MoO3 [R3c], valence-band holes by HSE06 + SOC → highest power factor over relaxation time (300 K) 36 ×10¹⁰ W/(m K² s), highest power factor over relaxation time (600 K) 66 ×10¹⁰ W/(m K² s), highest power factor over relaxation time (900 K) 80 ×10¹⁰ W/(m K² s)
Zr2N2S [P-3m1], n-type carriers by HSE06 + SOC → highest power factor over relaxation time (300 K) 5.9 ×10¹⁰ W/(m K² s), highest power factor over relaxation time (600 K) 17 ×10¹⁰ W/(m K² s), highest power factor over relaxation time (900 K) 30 ×10¹⁰ W/(m K² s)
SrAg2GeS4 [I222], holes by r²SCAN + SOC (remark: The undoped crystal's own electrons and holes change the coefficient by 10 μV/K or more up to 10¹⁸ per cm³ at 900 K, and the second set's often at heavier doping and lower temperature too. Those values hang on the gap, and on giving electrons and holes the same relaxation time. r2SCAN usually makes a gap too narrow. HSE06 gives these bands a gap of 1.41 eV) → highest power factor over relaxation time (300 K) 3.0 ×10¹⁰ W/(m K² s), highest power factor over relaxation time (600 K) 8.3 ×10¹⁰ W/(m K² s), highest power factor over relaxation time (900 K) 15 ×10¹⁰ W/(m K² s)
LaPdSbO6 [P-31c], n-type carriers by r²SCAN + SOC → highest power factor over relaxation time (300 K) 19 ×10¹⁰ W/(m K² s), highest power factor over relaxation time (600 K) 26 ×10¹⁰ W/(m K² s), highest power factor over relaxation time (900 K) 26 ×10¹⁰ W/(m K² s)
Ge2Sb2Se5 [P-3m1], valence-band holes by r²SCAN + SOC (remark: The undoped crystal's own electrons and holes change the coefficient by 10 μV/K or more up to 10¹⁸ per cm³ at 600 K and up to 10¹⁹ at 900 K, and the second set's often at heavier doping and lower temperature too. Those values hang on the gap, and on giving electrons and holes the same relaxation time. r2SCAN usually makes a gap too narrow. HSE06 gives these bands a gap of 0.38 eV) → highest power factor over relaxation time (with a coefficient of at least 100 microvolt per K, 300 K) 15 ×10¹⁰ W/(m K² s)
SmAgPb [P63mc], n-type carriers by hybrid DFT (HSE06) → highest power factor over relaxation time (300 K) 2.0 ×10¹⁰ W/(m K² s), highest power factor over relaxation time (600 K) 7.5 ×10¹⁰ W/(m K² s), highest power factor over relaxation time (900 K) 13 ×10¹⁰ W/(m K² s)
MgZnSe2 [Cm], n-type carriers by r²SCAN + SOC → highest power factor over relaxation time (300 K) 1.7 ×10¹⁰ W/(m K² s), highest power factor over relaxation time (600 K) 4.7 ×10¹⁰ W/(m K² s), highest power factor over relaxation time (900 K) 8.3 ×10¹⁰ W/(m K² s)
Y3NTe3 [P21/c], valence-band holes by HSE06 + SOC → highest power factor over relaxation time (300 K) 2.6 ×10¹⁰ W/(m K² s), highest power factor over relaxation time (600 K) 6.9 ×10¹⁰ W/(m K² s), highest power factor over relaxation time (900 K) 12 ×10¹⁰ W/(m K² s)
La6Ge3S14 [P3], valence-band holes by r²SCAN + SOC → highest power factor over relaxation time (300 K) 5.5 ×10¹⁰ W/(m K² s), highest power factor over relaxation time (600 K) 5.8 ×10¹⁰ W/(m K² s), highest power factor over relaxation time (900 K) 4.9 ×10¹⁰ W/(m K² s)
AuPS4 [P-1], n-type carriers by HSE06 + SOC → highest power factor over relaxation time (300 K) 7.3 ×10¹⁰ W/(m K² s), highest power factor over relaxation time (600 K) 18 ×10¹⁰ W/(m K² s), highest power factor over relaxation time (900 K) 25 ×10¹⁰ W/(m K² s)
TiSn7O16 [Immm], n-type carriers by HSE06 + SOC → highest power factor over relaxation time (with a coefficient of at least 100 microvolt per K, 300 K) 2.1 ×10¹⁰ W/(m K² s), highest power factor over relaxation time (with a coefficient of at least 100 microvolt per K, 600 K) 7.1 ×10¹⁰ W/(m K² s)
scheelite-type SrZnF4, valence-band holes by r²SCAN + SOC (remark: The holes are so heavy that they may hop rather than move in bands, which the calculation assumes) → highest power factor over relaxation time (300 K) 8.8 ×10¹⁰ W/(m K² s), highest power factor over relaxation time (600 K) 8.1 ×10¹⁰ W/(m K² s), highest power factor over relaxation time (900 K) 7.5 ×10¹⁰ W/(m K² s)
FeSi-type RuGe, valence-band holes by r²SCAN + SOC (remark: The undoped crystal's own electrons and holes change the coefficient by 10 μV/K or more up to 10²⁰ per cm³ at 300 K, up to 10²¹ at 600 K and up to 10²¹ at 900 K, and the second set's often at heavier doping and lower temperature too. Those values, of which some even have their sign reversed, hang on the gap, and on giving electrons and holes the same relaxation time. HSE06 gives these bands a gap of 0.52 eV) → highest power factor over relaxation time (300 K) 17 ×10¹⁰ W/(m K² s), highest power factor over relaxation time (600 K) 23 ×10¹⁰ W/(m K² s), highest power factor over relaxation time (900 K) 12 ×10¹⁰ W/(m K² s)
PtSnO4 [I41md], holes by HSE06 + SOC → highest power factor over relaxation time (300 K) 13 ×10¹⁰ W/(m K² s), highest power factor over relaxation time (600 K) 18 ×10¹⁰ W/(m K² s), highest power factor over relaxation time (900 K) 20 ×10¹⁰ W/(m K² s)
Ca3SiN3F [C2/c], valence-band holes by r²SCAN + SOC → highest power factor over relaxation time (900 K) 12 ×10¹⁰ W/(m K² s)
Ag2Ga2TeSe3 [C2], valence-band holes by HSE06 + SOC → highest power factor over relaxation time (300 K) 6.9 ×10¹⁰ W/(m K² s), highest power factor over relaxation time (600 K) 21 ×10¹⁰ W/(m K² s), highest power factor over relaxation time (900 K) 33 ×10¹⁰ W/(m K² s)
beta-Zn2P2O7, valence-band holes by r²SCAN + SOC → highest power factor over relaxation time (300 K) 6.6 ×10¹⁰ W/(m K² s), highest power factor over relaxation time (600 K) 16 ×10¹⁰ W/(m K² s), highest power factor over relaxation time (900 K) 23 ×10¹⁰ W/(m K² s)
MgCdO2 [Cm], holes by HSE06 + SOC → highest power factor over relaxation time (300 K) 16 ×10¹⁰ W/(m K² s), highest power factor over relaxation time (600 K) 23 ×10¹⁰ W/(m K² s), highest power factor over relaxation time (900 K) 30 ×10¹⁰ W/(m K² s)
Ba2SnTe2S2 [P21/m], n-type carriers by r²SCAN + SOC (remark: The undoped crystal's own electrons and holes change the coefficient by 10 μV/K or more up to 10¹⁸ per cm³ at 900 K, and the second set's often at heavier doping and lower temperature too. Those values hang on the gap, and on giving electrons and holes the same relaxation time. r2SCAN usually makes a gap too narrow. HSE06 gives these bands a gap of 1.30 eV) → highest power factor over relaxation time (300 K) 6.0 ×10¹⁰ W/(m K² s), highest power factor over relaxation time (600 K) 20 ×10¹⁰ W/(m K² s), highest power factor over relaxation time (900 K) 37 ×10¹⁰ W/(m K² s)
Cu2AlBSe4 [I-4], valence-band holes by HSE06 + SOC → highest power factor over relaxation time (300 K) 11 ×10¹⁰ W/(m K² s), highest power factor over relaxation time (600 K) 37 ×10¹⁰ W/(m K² s), highest power factor over relaxation time (900 K) 59 ×10¹⁰ W/(m K² s)
Ba2GeO2S2 [P21/m], holes by r²SCAN + SOC → highest power factor over relaxation time (300 K) 12 ×10¹⁰ W/(m K² s), highest power factor over relaxation time (600 K) 20 ×10¹⁰ W/(m K² s), highest power factor over relaxation time (900 K) 24 ×10¹⁰ W/(m K² s)
β-NaGaO2, valence-band holes by HSE06 + SOC → highest power factor over relaxation time (300 K) 12 ×10¹⁰ W/(m K² s), highest power factor over relaxation time (600 K) 18 ×10¹⁰ W/(m K² s), highest power factor over relaxation time (900 K) 17 ×10¹⁰ W/(m K² s)
InAsS4 [I-4], n-type carriers by HSE06 + SOC → highest power factor over relaxation time (with a coefficient of at least 100 microvolt per K, 600 K) 9.7 ×10¹⁰ W/(m K² s)
Ba3Zn2As4 [C2/m], valence-band holes by HSE06 + SOC → highest power factor over relaxation time (300 K) 4.3 ×10¹⁰ W/(m K² s), highest power factor over relaxation time (600 K) 6.9 ×10¹⁰ W/(m K² s), highest power factor over relaxation time (900 K) 7.6 ×10¹⁰ W/(m K² s)
TaNb3V4O20 [Pm], n-type carriers by HSE06 + SOC → highest power factor over relaxation time (300 K) 6.5 ×10¹⁰ W/(m K² s), highest power factor over relaxation time (600 K) 17 ×10¹⁰ W/(m K² s), highest power factor over relaxation time (900 K) 25 ×10¹⁰ W/(m K² s)
3R-WS2 [R3m], valence-band holes by r²SCAN + SOC (remark: The undoped crystal's own electrons and holes change the coefficient by 10 μV/K or more up to 10¹⁸ per cm³ at 900 K, and the second set's often at heavier doping and lower temperature too. Those values hang on the gap, and on giving electrons and holes the same relaxation time. r2SCAN usually makes a gap too narrow. HSE06 gives these bands a gap of 1.45 eV) → highest power factor over relaxation time (300 K) 3.7 ×10¹⁰ W/(m K² s), highest power factor over relaxation time (600 K) 13 ×10¹⁰ W/(m K² s), highest power factor over relaxation time (900 K) 26 ×10¹⁰ W/(m K² s)
aeschynite-type CaTa2O6, valence-band holes by HSE06 + SOC (remark: The holes are so heavy that they may hop rather than move in bands, which the calculation assumes) → highest power factor over relaxation time (300 K) 9.2 ×10¹⁰ W/(m K² s), highest power factor over relaxation time (600 K) 15 ×10¹⁰ W/(m K² s), highest power factor over relaxation time (900 K) 18 ×10¹⁰ W/(m K² s)
Ba2Si [Pnma], n-type carriers by HSE06 + SOC → highest power factor over relaxation time (300 K) 2.3 ×10¹⁰ W/(m K² s)
Rb2Te5 [C2/m], valence-band holes by r²SCAN + SOC (remark: The undoped crystal's own electrons and holes change the coefficient by 10 μV/K or more up to 10¹⁸ per cm³ at 600 K and up to 10¹⁹ at 900 K, and the second set's often at heavier doping and lower temperature too. Those values, of which some even have their sign reversed, hang on the gap, and on giving electrons and holes the same relaxation time. r2SCAN usually makes a gap too narrow. HSE06 gives these bands a gap of 0.76 eV) → highest power factor over relaxation time (with a coefficient of at least 100 microvolt per K, 300 K) 3.1 ×10¹⁰ W/(m K² s)
Rb2HgO2 [I4/mmm], valence-band holes by r²SCAN + SOC → highest power factor over relaxation time (300 K) 13 ×10¹⁰ W/(m K² s), highest power factor over relaxation time (600 K) 25 ×10¹⁰ W/(m K² s), highest power factor over relaxation time (900 K) 28 ×10¹⁰ W/(m K² s)
LaY2In3Te6 [C2/m], holes by r²SCAN + SOC (remark: The undoped crystal's own electrons and holes change the coefficient by 10 μV/K or more up to 10¹⁸ per cm³ at 300 K, up to 10¹⁹ at 600 K and up to 10¹⁹ at 900 K, and the second set's often at heavier doping and lower temperature too. Those values hang on the gap, and on giving electrons and holes the same relaxation time. r2SCAN usually makes a gap too narrow. HSE06 gives these bands a gap of 0.28 eV) → highest power factor over relaxation time (with a coefficient of at least 100 microvolt per K, 900 K) 7.5 ×10¹⁰ W/(m K² s)
BiP3O9 [C2221], valence-band holes by HSE06 + SOC → highest power factor over relaxation time (300 K) 13 ×10¹⁰ W/(m K² s), highest power factor over relaxation time (600 K) 14 ×10¹⁰ W/(m K² s), highest power factor over relaxation time (900 K) 13 ×10¹⁰ W/(m K² s)